We ran r2SCAN+U on LaCrWO6 [P-31c] and found that its electron effective mass is 4.50 m_e.
We ran DFT-PBEsol on Sc6GaN7 [R-3] and found that its electron effective mass is 0.27 m_e.
We ran DFT (r2SCAN) on Ho₃GaS₆ [#36] and found that its frequency ω of the strongest infrared-active mode is 210 cm^-1, its intensity of the strongest infrared line is 780 km/mol, its total integrated IR intensity is 4110 km/mol and its highest polar LO phonon frequency is 384 cm^-1.
We ran r2SCAN+U on Al₃VO₆ [#12] and found that its total magnetic moment per atom is 0.00 μB/atom.
We ran hybrid DFT (HSE06) on B on C's site next to interstitial C in 4H-SiC [P63mc] (remark: shallow levels aren't counted) and found that its minimum stable charge is -1 e.
We ran hybrid DFT (HSE06) on GdVOSe2 [C2/m] and found that its computed energy gap is 0.58 eV.
We ran hybrid DFT (HSE06) on FeRh4Si2 [R-3m] and found that its density of states within about 0.4 eV of the Fermi energy is 0.223 states/eV per atom, its electron spin polarization in an energy window around E_F is -9.87 % and its maximum local spin moment is 3.579 μ_B.
When Mn₂CrTaO₆ [#146] is calculated with r2SCAN+U, the rms vibrational amplitude of manganese along a single axis at T = 298 K is 0.082 Å, the rms vibrational amplitude of chromium along a single axis at T = 298 K is 0.055 Å, the rms vibrational amplitude of tantalum along a single axis at T = 298 K is 0.056 Å and the rms vibrational amplitude of oxygen along a single axis at T = 298 K is 0.076 Å.